Computed values

AgGa3 [P4/mmm] by PBEsol+D3(BJ) (remark: doubtful) => mean Fermi speed 10.25 10⁵ m/s
Al2MnV [P4/mmm] by PBEsol (remark: doubtful) => mean Fermi speed 2.846 10⁵ m/s
Sb [R-3m] by r2SCAN+D3(BJ) (remark: doubtful) => mean Fermi speed 5.407 10⁵ m/s